Mg₂ZnTe₃ (Cc), temperature: 300, mass of: Zn, mass: 200.6
functional: Boltzmann equation in r²SCAN+rVV10, with Zn's mass set to 200.6
mean lattice thermal conductivity at 300 K by the Boltzmann equation in r2SCAN, with one element's mass changed: 4.19 W/(m K)
lattice thermal conductivity in its best direction at 300 K by the Boltzmann equation in r2SCAN, with one element's mass changed: 4.60 W/(m K)
lattice thermal conductivity in its worst direction at 300 K by the Boltzmann equation in r2SCAN, with one element's mass changed: 3.77 W/(m K)
ratio of the best direction's lattice thermal conductivity to the worst's at 300 K by the Boltzmann equation in r2SCAN, with one element's mass changed: 1.22
mean lattice thermal conductivity with one isotope of each element at 300 K by the Boltzmann equation in r2SCAN, with one element's mass changed: 4.33 W/(m K)
mean width of the phonons, as a share of their frequency, at 300 K by the Boltzmann equation in r2SCAN, with one element's mass changed: 1.05 %

chalcopyrite ZnGeP2 (I-42d), temperature: 300, mass of: Zn, mass: 28.1
functional: Boltzmann equation in r²SCAN, with Zn's mass set to 28.1
mean lattice thermal conductivity at 300 K by the Boltzmann equation in r2SCAN, with one element's mass changed: 43.69 W/(m K)
lattice thermal conductivity in its best direction at 300 K by the Boltzmann equation in r2SCAN, with one element's mass changed: 45.94 W/(m K)
lattice thermal conductivity in its worst direction at 300 K by the Boltzmann equation in r2SCAN, with one element's mass changed: 42.57 W/(m K)
ratio of the best direction's lattice thermal conductivity to the worst's at 300 K by the Boltzmann equation in r2SCAN, with one element's mass changed: 1.08
mean lattice thermal conductivity with one isotope of each element at 300 K by the Boltzmann equation in r2SCAN, with one element's mass changed: 46.96 W/(m K)
mean width of the phonons, as a share of their frequency, at 300 K by the Boltzmann equation in r2SCAN, with one element's mass changed: 0.78 %

BeZnPb₂As₄ (I4̄), temperature: 300, mass of: Pb, mass: 72.6
functional: Boltzmann equation in r²SCAN, with Pb's mass set to 72.6
remark: without scattering by electrons
mean lattice thermal conductivity at 300 K by the Boltzmann equation in r2SCAN, with one element's mass changed: 14.56 W/(m K)
lattice thermal conductivity in its best direction at 300 K by the Boltzmann equation in r2SCAN, with one element's mass changed: 15.16 W/(m K)
lattice thermal conductivity in its worst direction at 300 K by the Boltzmann equation in r2SCAN, with one element's mass changed: 13.38 W/(m K)
ratio of the best direction's lattice thermal conductivity to the worst's at 300 K by the Boltzmann equation in r2SCAN, with one element's mass changed: 1.13
mean lattice thermal conductivity with one isotope of each element at 300 K by the Boltzmann equation in r2SCAN, with one element's mass changed: 14.75 W/(m K)
lattice thermal conductivity along a at 300 K by the Boltzmann equation in r2SCAN, with one element's mass changed: 15.16 W/(m K)

MgCdSi₂P₄ (I4̄), temperature: 300, mass of: P, mass: 74.9
functional: Boltzmann equation in r²SCAN, with P's mass set to 74.9
mean lattice thermal conductivity at 300 K by the Boltzmann equation in r2SCAN, with one element's mass changed: 13.40 W/(m K)
lattice thermal conductivity in its best direction at 300 K by the Boltzmann equation in r2SCAN, with one element's mass changed: 13.70 W/(m K)
lattice thermal conductivity in its worst direction at 300 K by the Boltzmann equation in r2SCAN, with one element's mass changed: 12.78 W/(m K)
ratio of the best direction's lattice thermal conductivity to the worst's at 300 K by the Boltzmann equation in r2SCAN, with one element's mass changed: 1.07
mean lattice thermal conductivity with one isotope of each element at 300 K by the Boltzmann equation in r2SCAN, with one element's mass changed: 13.67 W/(m K)
mean width of the phonons, as a share of their frequency, at 300 K by the Boltzmann equation in r2SCAN, with one element's mass changed: 0.63 %

ZnGa2SnN4 (I-42m), temperature: 300, mass of: N, mass: 31.0
functional: Boltzmann equation in r²SCAN, with N's mass set to 31
mean lattice thermal conductivity at 300 K by the Boltzmann equation in r2SCAN, with one element's mass changed: 56.56 W/(m K)
lattice thermal conductivity in its best direction at 300 K by the Boltzmann equation in r2SCAN, with one element's mass changed: 58.96 W/(m K)
lattice thermal conductivity in its worst direction at 300 K by the Boltzmann equation in r2SCAN, with one element's mass changed: 55.35 W/(m K)
ratio of the best direction's lattice thermal conductivity to the worst's at 300 K by the Boltzmann equation in r2SCAN, with one element's mass changed: 1.07
mean lattice thermal conductivity with one isotope of each element at 300 K by the Boltzmann equation in r2SCAN, with one element's mass changed: 59.74 W/(m K)
mean width of the phonons, as a share of their frequency, at 300 K by the Boltzmann equation in r2SCAN, with one element's mass changed: 0.43 %